Hf2SnSe4Te2 in C2/m / rVV10 / bulk modulus B0 31 GPa
cubic double perovskite InKCs2Cl6 / r²SCAN+rVV10 / bulk modulus B0 22 GPa
rhombohedral boron carbide / r2SCAN / bulk modulus B0 234 GPa; vs observed: bulk modulus 240 GPa (ceramic, 298 K, sample density 2514 kg/m3, ultrasonic)
monoclinic Mo2GdCsO8 in P2/c, monoclinic / r2SCAN / bulk modulus B0 38 GPa
tetragonal TiZr2Si2 in P4/mbm, tetragonal / PET-OMAD-S (machine-learned potential) / bulk modulus B0 129 GPa
SrNiAl4Si2 in P4/mmm / r2SCAN / bulk modulus B0 92 GPa
tetragonal Ta20KTe10 in I4/m, tetragonal / r2SCAN / bulk modulus B0 36 GPa
ZrIr3Ge2Si2 in Pm / MACE-MPA-0 (machine-learned potential) / bulk modulus B0 135 GPa
tetragonal Pd3RuY4 in P4/mmm, tetragonal / r2SCAN / bulk modulus B0 102 GPa
monoclinic CuPd(HCO3)(NO3)3 in P2_1, monoclinic / r²SCAN+U+rVV10 / bulk modulus B0 18 GPa
orthorhombic AlCuTa in Amm2, orthorhombic / r2SCAN / bulk modulus B0 184 GPa
tetragonal Al3LaMg4 in P4/mmm, tetragonal, at the lattice parameters of Mg4LaGa3 / PET-OMat-S (machine-learned potential) / bulk modulus B0 60 GPa
rhombohedral InTlSrBaI6 in R3, rhombohedral / r2SCAN / bulk modulus B0 14 GPa
trigonal AgRhCs2H6 in P-3m1, trigonal / r2SCAN / bulk modulus B0 21 GPa
monoclinic InSr2F7 in P2_1/c, monoclinic / r2SCAN / bulk modulus B0 74 GPa
tetragonal NiPtFe2N in P4/mmm, tetragonal / rVV10 / bulk modulus B0 208 GPa
tetragonal Fe2LaAs2 in I4/mmm, tetragonal / r2SCAN / bulk modulus B0 88 GPa
orthorhombic AlZr3O in Cmcm, orthorhombic / r2SCAN / bulk modulus B0 147 GPa
Y2NiPt3Ge4 in P-4m2 / r2SCAN / bulk modulus B0 140 GPa
Ba3Rh2O9 in R-3c / r2SCAN / bulk modulus B0 80 GPa
ZrVRu2 in Fm-3m / HSE06 / bulk modulus B0 233 GPa
trigonal Yb6O6Se2S in P-31m, trigonal / PBEsol / bulk modulus B0 134 GPa
hexagonal AuYSi in P6_3/mmc, hexagonal / r2SCAN / bulk modulus B0 107 GPa
tetragonal BiBa2Na2Sb in P-4m2, tetragonal / PET-MAD-S 1.6 (machine-learned potential) / bulk modulus B0 22 GPa